Formula	Symmetry	Case	Theory	Remark	Result	experiment
LaSi₂TaO₈(100) surface	I4̄m2	thickness t = 10.3 Å	PBE	-	surface EA 4.0 eV	-
MgGe₂O₃	-	sheet	PBE+D3(BJ)	-	EA 2.1 eV	-
B1 LiCl(110) surface	-	thickness t = 7.2 Å	HSE06@PBE	-	surface EA 1.4 eV	-
WSSe	Pm	sheet, 1-layer	optB88-vdW	doubtful	surface EA 3.4 eV	-
Cd3SeS2	Imm2	(100) surface, 10.4 Å film	PBEsol	-	surface EA 4.4 eV	-
zinc blende AlAs(110) surface	F4̄3m	thickness t = 10.1 Å	PBE	-	surface EA 4.5 eV	AlAs (F-43m): surface electron affinity = 3.5 eV (300 K)
ordered InSbTe₂.₅Se₀.₅	-	sheet	HSE06	doubtful	EA 4.3 eV	-
cassiterite (SnO₂)	-	(100) face, thickness t = 11.9 Å	r2SCAN	-	surface EA 6.5 eV	SnO2 (P42/mnm): surface electron affinity = 4.5 eV
Zn2AsBr	R3m	(11-20) surface, 10.1 Å film	PBEsol	-	surface EA 4.2 eV	-
ordered Sn₀.₅Ge₀.₅Te(010) surface	Cm	thickness t = 4.3 Å	r2SCAN	-	surface EA 3.8 eV	-